{"compound": "Ta2Ni2Pt", "space_group": "P4/mbm", "method": "r2SCAN", "plasma frequency [eV]": 3.96, "rms Fermi velocity [×10⁵ m/s]": 3.86, "resistivity times mean free path [×10⁻¹⁶ Ω m²]": 12.6, "lowest plasma frequency [eV]": 2.73, "highest plasma frequency [eV]": 5.66, "resistivity times mean free path along best axis [×10⁻¹⁶ Ω m²]": 6.19}